Computed values

According to GGA-PBEsol, Y6CoO12 in R-3 (on the lattice of Sc6CoO12) has a lowest optical-branch frequency at the BZ center (negative for an imaginary mode) of 119.7 1/cm.